First-principles data

At the r²SCAN level, Sc5Te in Cm, No. 8 shows a hull distance of 123 meV per atom, a cohesive energy Ec of 4.08 eV/atom, a density of states at the Fermi level of 0.71 per eV per atom, an unenhanced Sommerfeld coefficient γ of 10.02 mJ/(mol K²), a theoretical density of 4.05 g/cm3 and a formation energy per atom including spin-orbit coupling of -0.339 eV/atom.
According to r2SCAN+rVV10, Hg2Ga2I7 in P1 has a hull distance of 82 meV per atom, a cohesive energy Ec of 1.99 eV/atom, a density of states at the Fermi level of 0.22 per eV per atom, an unenhanced Sommerfeld coefficient γ of 5.6 mJ/(mol K²), a theoretical density of 5.54 g/cm3 and a formation energy per atom including spin-orbit coupling of -0.356 eV/atom.
At the r²SCAN level, Sn4InPd15 in P4/mmm, No. 123 shows a hull distance of 8 meV per atom, a cohesive energy Ec of 4.34 eV/atom, a density of states at the Fermi level of 0.46 per eV per atom, an unenhanced Sommerfeld coefficient γ of 21.8 mJ/(mol K²), a theoretical density of 11.33 g/cm3 and a formation energy per atom including spin-orbit coupling of -0.489 eV/atom.
At the r2SCAN+U level, KCu2UBr8 in P-1 shows a hull distance of 82 meV per atom, a density of states at the Fermi level of 0.40 per eV per atom, an unenhanced Sommerfeld coefficient γ of 11.4 mJ/(mol K²), a theoretical density of 4.23 g/cm3 and a D(EF) with spin-orbit interaction of 0.39 per eV per atom.
At the r²SCAN level, Ca4Au3Zn in Pmm2 shows a hull distance of 12 meV per atom, a cohesive energy Ec of 3.22 eV/atom, a density of states at the Fermi level of 0.54 per eV per atom, an unenhanced Sommerfeld coefficient γ of 10.24 mJ/(mol K²), a theoretical density of 6.67 g/cm3 and a formation energy per atom including spin-orbit coupling of -0.718 eV/atom.
According to r²SCAN, PtIr5Ti2 in Pbam, No. 55 has a hull distance of 0.0 meV per atom, a cohesive energy Ec of 7.15 eV/atom, a density of states at the Fermi level of 0.48 per eV per atom, an unenhanced Sommerfeld coefficient γ of 9.12 mJ/(mol K²), a theoretical density of 18.08 g/cm3 and a formation energy per atom including spin-orbit coupling of -0.811 eV/atom.
According to r²SCAN, Ir2MgSr2 in Immm, No. 71 has a hull distance of 46 meV per atom, a cohesive energy Ec of 4.21 eV/atom, a density of states at the Fermi level of 0.54 per eV per atom, an unenhanced Sommerfeld coefficient γ of 6.35 mJ/(mol K²), a theoretical density of 8.09 g/cm3 and a formation energy per atom including spin-orbit coupling of -0.290 eV/atom.
At the r²SCAN level, Ca5SrBa3 in P6_3/mcm, No. 193 shows a hull distance of 48 meV per atom, a cohesive energy Ec of 2.00 eV/atom, a density of states at the Fermi level of 0.80 per eV per atom, an unenhanced Sommerfeld coefficient γ of 17.10 mJ/(mol K²) and a theoretical density of 2.51 g/cm3.